DFT results

At the r2SCAN level, RuSn (Pm-3m) shows a volume of the unit cell of 33.15 Å³ and a number of atoms in the cell of 2.